Calculated properties

- C₁₆H₁₂FeO₂Se in P1̄: r2SCAN+rVV10 shifted to the HSE06 gap n(589 nm) at 17° from c 1.72, refractive index at 589 nm in a direction 38° from the a axis 1.87, refractive index at 589 nm in a direction 53° from the b axis 2.32
- Sr₂Cr₂F₁₀·H₂O in Cmce: r2SCAN+U shifted to the HSE06 gap real part of the refractive index for E ∥ a at 589 nm 1.53, refractive index n_b at 589 nm 1.52, refractive index at 589 nm for light polarized along c 1.52
- YGdO₂S in P3m1: r2SCAN shifted to the HSE06 gap index of refraction at 589 nm for light polarized perpendicular to the c-axis 2.22, refractive index at 589 nm for light polarized along c 2.23
- NpOCl in R3̄m: r2SCAN+rVV10 shifted to the HSE06 gap index of refraction at 589 nm for light polarized perpendicular to the c-axis 2.43, refractive index at 589 nm for light polarized along c 2.15
- C12H7ClFN3 in P-1: r2SCAN+rVV10 shifted to the HSE06 gap refractive index at 589 nm in a direction 28° from the b axis 1.53, refractive index at 589 nm in a direction 30° from the a axis 1.99, n(589 nm) at 11° from c 2.52
- TaCuS₃ in P2₁/m: r2SCAN+rVV10 shifted to the HSE06 gap refractive index at 589 nm in a direction 25° from the a axis 2.83, n(589 nm) at 17° from c 3.16, refractive index n_b at 589 nm 3.49
- C₁₃H₉ClOS in P2₁: r2SCAN+rVV10 shifted to the HSE06 gap refractive index at 589 nm in a direction 25° from the a axis 2.03, n(589 nm) at 30° from c 2.12, refractive index n_b at 589 nm 2.13
- apatite-type Pb₅As₃O₁₂Cl: r2SCAN shifted to the HSE06 gap index of refraction at 589 nm for light polarized perpendicular to the c-axis 2.12, refractive index at 589 nm for light polarized along c 2.13 [measured: refractive index = 2.147 (apatite, at 589 nm, in the basal plane), refractive index = 2.106 (mimetite, at 691 nm, along c)]
- GdLa₃N₄ in P1: r2SCAN shifted to the HSE06 gap refractive index at 589 nm in a direction 57° from the a axis 3.25, refractive index at 589 nm in a direction 35° from the b axis 3.51, n(589 nm) at 23° from c 3.48
- Ba₂GeSb₄S₁₀ in P4₂/mbc: r2SCAN+rVV10 shifted to the HSE06 gap index of refraction at 589 nm for light polarized perpendicular to the c-axis 2.96, refractive index at 589 nm for light polarized along c 3.13
- PuCe₃K₄S₈ in R3̄m: r2SCAN+rVV10 shifted to the HSE06 gap index of refraction at 589 nm for light polarized perpendicular to the c-axis 2.17, refractive index at 589 nm for light polarized along c 2.00
- K3Er3ZrSe8 in R-3m: r2SCAN+rVV10 shifted to the HSE06 gap index of refraction at 589 nm for light polarized perpendicular to the c-axis 2.73, refractive index at 589 nm for light polarized along c 2.38
- MgMoO4·H2O in P-1: r2SCAN shifted to the HSE06 gap n(589 nm) at 38° from c 1.83, refractive index at 589 nm in a direction 37° from the b axis 1.85, refractive index at 589 nm in a direction 57° from the b axis 1.86
- Pu₂AgNa₃Se₆ in C2/m: r2SCAN+rVV10 shifted to the HSE06 gap refractive index n_b at 589 nm 2.17, refractive index at 589 nm in a direction 6° from the a axis 2.21, refractive index at 589 nm nearly normal to the ab plane 2.58
- LiSeH·H₂O in C2/m: r2SCAN+rVV10 shifted to the HSE06 gap refractive index n_b at 589 nm 1.79, refractive index at 589 nm in a direction 5° from the a axis 1.80, refractive index at 589 nm nearly normal to the ab plane 1.92
- Han purple (CuBaSi₂O₆) in I4₁/acd: r2SCAN shifted to the HSE06 gap index of refraction at 589 nm for light polarized perpendicular to the c-axis 1.70, refractive index at 589 nm for light polarized along c 1.65